Simulation summary

compound	space group	theory	result
InAsSe	Pnma, no. 62	HSE06+D3	cell volume V 295.9 Å³; number of formula units Z 4; volume per atom 24.66 Å³
Al2BAs3	I-4m2, no. 119	DFT-PBEsol	cell volume V (12 atoms) 235.7 Å³; volume per atom 19.64 Å³
Hf2Ge2PI	P4mm, no. 99	optB86b-vdW	cell volume V 119.8 Å³; number of formula units Z 1
TeO3	Cmcm, no. 63	r2SCAN+rVV10	cell volume V (Z = 12) 631.7 Å³